Computed values

- hexagonal close-packed rhenium: r²SCAN ρλ product along the least favorable axis 6.98 ×10⁻¹⁶ Ω m²